crystal & space group & case & method & result \\
\hline
TlAc3Se2 & Immm, #71 & - & HSE & bandgap calculated with spin–orbit coupling (SOC) 0.00 eV \\
Sc6Sb5As & C2/m, #12 & - & HSE & bandgap calculated with spin–orbit coupling (SOC) 0.00 eV \\
LaAu6 & C2/c, #15 & - & r²SCAN & bandgap calculated with spin–orbit coupling (SOC) 0.00 eV \\
InGa4AlN6 & Pmm2, #25 & temperature: 300, bands: hse06, carriers: holes, doping: 19 & derived from HSE06 and from r2SCAN's bands fitted to HSE06's (with spin-orbit coupling) & bandgap calculated with spin–orbit coupling (SOC) 2.42 eV \\
In3O4 & Fd-3m & - & HSE & bandgap calculated with spin–orbit coupling (SOC) 0.00 eV \\
BN0.031As0.969 & F-43m, #216 & random solid solution & HSE & bandgap calculated with spin–orbit coupling (SOC) 1.82 eV; theoretical bandgap bowing coefficient b 3.25 eV \\
Sc5HfZn6 & Cmmm, #65 & - & r²SCAN & bandgap calculated with spin–orbit coupling (SOC) 0.00 eV \\
Ba2Zn3Sn5 & Ibam, #72 & - & r²SCAN & bandgap calculated with spin–orbit coupling (SOC) 0.00 eV \\